Simulation summary

cubic boron nitride (BN) in F-43m | PBEsol | mean linear thermal expansion coefficient at 300 K 1.628 10⁻⁶/K | mean Grüneisen parameter at 300 K 0.826 | heat capacity at constant pressure at 300 K 16.228 J/(mol K) | entropy at 298.15 K 6.626 J/(mol K); vs measured: linear thermal expansion coefficient = 1.15 10⁻⁶/K (cubic, 298 K), heat capacity = 16.03 J/(mol K) (c-BN (zincblende), 300 K); BN (hexagonal, P63/mmc): standard entropy = 14.8 J/(mol K) (298 K)
hexagonal TlMo3Te3 in P63/m | r2SCAN+rVV10 | energy above hull 0.0 meV/atom | cohesive energy 4.32 eV/atom | states at Fermi level 0.06 per eV per atom | unenhanced Sommerfeld coefficient 0.98 mJ/(mol K²) | density 8.04 g/cm³ | formation energy with spin-orbit coupling -0.312 eV/atom